Simulation summary

When alpha-tungsten(VI) chloride is calculated with PBE, the unit cell volume (hexagonal axes, 21 atoms) is 741.5 Å³.
We ran r2SCAN on HfTa2Nb3Ga2 (Pmm2, #25) and found that its unit-cell volume (Z = 1) is 140.8 Å³ and its volume per atom is 17.60 Å³.
When CdMg2S2Se (R3m, #160) is calculated with PBEsol, the unit cell volume (hexagonal axes) is 439.1 Å³ and the number of formula units Z is 3.
We ran SevenNet-0 (machine-learned potential) on ZrSnO4 (I41/amd, #141) and found that its volume of the conventional unit cell is 328.3 Å³ and its number of atoms in the cell is 24.
When Ga4Se3STe2 (Cm) is calculated with SevenNet-l3i5 (machine-learned potential), the cell volume V is 591.2 Å³ and the number of formula units Z is 2.
We ran vdW-DF-cx on PbHfO3 (lead hafnium oxide) (Pbam, #55) and found that its unit-cell volume is 558.0 Å³ and its number of formula units Z is 8.
We ran PET-OMAD-S (machine-learned potential) on SnGe3HfSiAs8 (Pm, #6) and found that its unit cell volume is 355.4 Å³ and its number of atoms in the cell is 14.
We ran SevenNet-l3i5 (machine-learned potential) on HfGeSe4 (I41/a, #88) and found that its volume of the unit cell (Z = 4) is 566.7 Å³.
When Tc3B4C (P63/mmc) is calculated with r2SCAN, the volume of the unit cell (16 atoms) is 146.2 Å³.
When Rb5TlC2O6F2 (Pm, #6) is calculated with HISS+SOC, the cell volume V (Z = 1) is 304.2 Å³.
When AgGaTe2 (I-42d) is calculated with WC, the cell volume V (16 atoms) is 476.8 Å³ and the volume per atom is 29.80 Å³.
We ran PBE on Li2PbF6 (lithium hexafluoroplumbate(IV)) (P-31m, #162) and found that its volume of the conventional unit cell (9 atoms) is 108.1 Å³.